DFT results

rVV10 predicts that tetragonal Zr-Co-Al compound ZrCo$_3$Al$_2$ (P4/mmm) has a D(E) averaged from about 0.2 eV below to about 0.2 eV above E$_F$ of 0.584 states/eV per atom.